{"compound": "BaSr3Sn2", "space_group": "Pmc21", "system": "at 300 K", "method": "DFT (r2SCAN)", "cubic force at classical thermal amplitudes (% of harmonic)": 19, "Γ_4ph as a percentage of Γ_total for heat-carrying phonons": 10, "percentage contribution of tunneling to thermal conductivity": 15}
{"compound": "TaMoN", "space_group": "No. 129", "system": "at 600 K", "method": "DFT (r2SCAN)", "cubic force at classical thermal amplitudes (% of harmonic)": 15, "Γ_4ph as a percentage of Γ_total for heat-carrying phonons": 15, "percentage contribution of tunneling to thermal conductivity": 1}
{"compound": "NiZrTeO6", "space_group": "No. 163", "system": "at 600 K", "method": "r²SCAN+U", "cubic force at classical thermal amplitudes (% of harmonic)": 19, "Γ_4ph as a percentage of Γ_total for heat-carrying phonons": 13, "percentage contribution of tunneling to thermal conductivity": 20}
{"compound": "AlMoO(PO4)2", "space_group": "No. 130", "system": "at 300 K", "method": "r²SCAN+U", "cubic force at classical thermal amplitudes (% of harmonic)": 13, "Γ_4ph as a percentage of Γ_total for heat-carrying phonons": 36, "percentage contribution of tunneling to thermal conductivity": 35}
{"compound": "barium pyroborate", "space_group": "No. 14", "system": "at 300 K", "method": "DFT (r2SCAN)", "cubic force at classical thermal amplitudes (% of harmonic)": 14, "Γ_4ph as a percentage of Γ_total for heat-carrying phonons": 17, "percentage contribution of tunneling to thermal conductivity": 21}
{"compound": "Co2InSnO6", "space_group": "No. 146", "system": "at 600 K", "method": "r²SCAN+U", "cubic force at classical thermal amplitudes (% of harmonic)": 21, "Γ_4ph as a percentage of Γ_total for heat-carrying phonons": 8, "percentage contribution of tunneling to thermal conductivity": 6}
{"compound": "Ag2CdSiS4", "space_group": "No. 121", "system": "at 300 K", "method": "DFT (r2SCAN)", "cubic force at classical thermal amplitudes (% of harmonic)": 21, "Γ_4ph as a percentage of Γ_total for heat-carrying phonons": 32, "percentage contribution of tunneling to thermal conductivity": 24}
{"compound": "Ag3FeV2O8", "space_group": "No. 15", "system": "at 300 K", "method": "r²SCAN+U", "cubic force at classical thermal amplitudes (% of harmonic)": 17, "Γ_4ph as a percentage of Γ_total for heat-carrying phonons": 12, "percentage contribution of tunneling to thermal conductivity": 50}
{"compound": "ν-neodymium borate", "system": "at 300 K", "method": "DFT (r2SCAN)", "cubic force at classical thermal amplitudes (% of harmonic)": 13, "Γ_4ph as a percentage of Γ_total for heat-carrying phonons": 15, "percentage contribution of tunneling to thermal conductivity": 13}
{"compound": "ZnRu2O6", "space_group": "No. 150", "system": "at 600 K", "method": "DFT (r2SCAN)", "cubic force at classical thermal amplitudes (% of harmonic)": 21, "Γ_4ph as a percentage of Γ_total for heat-carrying phonons": 6, "percentage contribution of tunneling to thermal conductivity": 20}
{"compound": "MgHgO2", "space_group": "R-3m", "system": "at 300 K", "method": "DFT (r2SCAN)", "cubic force at classical thermal amplitudes (% of harmonic)": 17, "Γ_4ph as a percentage of Γ_total for heat-carrying phonons": 8, "percentage contribution of tunneling to thermal conductivity": 1}
{"compound": "CuAl2Cr3Se8", "space_group": "R3m", "system": "at 600 K", "method": "DFT (r2SCAN)", "cubic force at classical thermal amplitudes (% of harmonic)": 25, "Γ_4ph as a percentage of Γ_total for heat-carrying phonons": 11, "percentage contribution of tunneling to thermal conductivity": 6}
{"compound": "CaAgSb", "space_group": "P63mc", "system": "at 300 K", "method": "r²SCAN+rVV10", "cubic force at classical thermal amplitudes (% of harmonic)": 22, "Γ_4ph as a percentage of Γ_total for heat-carrying phonons": 18, "percentage contribution of tunneling to thermal conductivity": 7}
{"compound": "Ag3NbSe2S2", "space_group": "No. 35", "system": "at 300 K", "method": "r²SCAN+rVV10", "cubic force at classical thermal amplitudes (% of harmonic)": 21, "Γ_4ph as a percentage of Γ_total for heat-carrying phonons": 36, "percentage contribution of tunneling to thermal conductivity": 4}
{"compound": "BaSeF", "space_group": "No. 12", "system": "at 300 K", "method": "r²SCAN+rVV10", "cubic force at classical thermal amplitudes (% of harmonic)": 22, "Γ_4ph as a percentage of Γ_total for heat-carrying phonons": 11, "percentage contribution of tunneling to thermal conductivity": 4}
{"compound": "KV5S8", "space_group": "No. 8", "system": "at 300 K", "method": "DFT (r2SCAN)", "cubic force at classical thermal amplitudes (% of harmonic)": 17, "Γ_4ph as a percentage of Γ_total for heat-carrying phonons": 14, "percentage contribution of tunneling to thermal conductivity": 5}